Within HSE06 with spin-orbit coupling, Pb2Pt3Se6 (P3m1) is found to have a HSE06 single-axis weight of the spin polarisation at the bottom of the conduction band of 50 %, a conduction-band-edge spin splitting calculated with HSE06 of 5 meV, an energy gap E_g from the HSE06 hybrid functional with spin–orbit interaction of 0.55 eV, a HSE06 spin-splitting energy ΔE at the VBM of 85 meV, a coefficient of the k-linear term in the conduction-band-edge spin splitting calculated with HSE06 of 0.20 eV Å and a HSE06 overall share of conduction-band-edge spins along a single axis of 50 %. Sr3Pb5TeBr14 (Cm) was studied in HSE06 with spin-orbit coupling, where its HSE06 single-axis weight of the spin polarisation at the bottom of the conduction band equals 64 %, its conduction-band-edge spin splitting calculated with HSE06 equals 25 meV, its energy gap E_g from the HSE06 hybrid functional with spin–orbit interaction equals 1.97 eV, its fraction of the valence-band-edge spin texture along a single axis (HSE06) equals 95 %, its HSE06 spin-splitting energy ΔE at the VBM equals 177 meV and its CBM Rashba splitting coefficient calculated with HSE06 equals 0.53 eV Å. Ba3HgTe2F4 (I-4m2) was studied in HSE06 with spin-orbit coupling, where its HSE06 single-axis weight of the spin polarisation at the bottom of the conduction band equals 50 %, its conduction-band-edge spin splitting calculated with HSE06 equals 10 meV, its energy gap E_g from the HSE06 hybrid functional with spin–orbit interaction equals 1.84 eV, its HSE06 spin-splitting energy ΔE at the VBM equals 5 meV, its CBM Rashba splitting coefficient calculated with HSE06 equals 0.39 eV Å and its Rashba parameter at the valence band maximum (HSE06) equals 0.23 eV Å.